compound	space group	system	method	computed band gap Eg [eV]
MgZrIrTl	F-43m, cubic	-	GW (G0W0 from PBE)	0.9
Zr2Ni2InSb	I-42d, tetragonal	-	hybrid DFT (HSE06)	0.6
Na2LaSbTe3S	Pm, monoclinic	-	DFT-PBEsol	1.1
Cu2Cd0.625Zn0.375GeS4	Pmn2_1, orthorhombic	randomly mixed alloy	hybrid DFT (HSE06)	1.7
antifluorite K2O	-	-	MS2	2.0
MgZn2STeSe	C2, monoclinic	-	DFT (LDA)	1.5
Ba2In2Ga	C2/m, monoclinic	-	DFT (r2SCAN)	0.0
La(SeO3)F	P-1	-	hybrid DFT (HSE06)	5.9
Zn2Ta2O7	C2/m, monoclinic	treated as non-magnetic	r²SCANh	4.9
GeO	Pca21	-	r²SCAN+rVV10	2.2
Sc5Mg2Co2Pd	P4/mbm, tetragonal	-	DFT (r2SCAN)	0.0
PbSi3CGe3	R3m, rhombohedral	-	hybrid DFT (HSE06)	0.0